r²SCAN+rVV10 run on AmSe2At2 (P-1) finished: Am spin moment magnitude (with SOC) = 5.82 Bohr magnetons, Se spin moment magnitude (with SOC) = 0.14 Bohr magnetons, At spin moment magnitude (with SOC) = 0.12 Bohr magnetons
r²SCAN+U run on RbNp2Br11 (Ibam, #72) finished: Np spin moment magnitude (with SOC) = 2.30 Bohr magnetons
r²SCAN+rVV10 run on VTeSe (C2/m, #12) finished: V spin moment magnitude (with SOC) = 1.40 Bohr magnetons, Te spin moment magnitude (with SOC) = 0.15 Bohr magnetons
r2SCAN run on Ti5TaIn2 (I4/mmm, #139) finished: Ta spin moment magnitude (with SOC) = 0.21 Bohr magnetons